First-principles data

* Ni2(OH)3Cl (R-3m): r2SCAN+U formation energy per atom -1.2 eV per atom